{"formula": "In2 N4 Sn1 Zn1", "sg": "Pmn2_1", "case": "temperature: 300, grain: 20", "xc": "r2SCAN+rVV10", "lattice thermal conductivity along the c axis at room temperature (BTE, r2SCAN) [W/mK]": 50.20}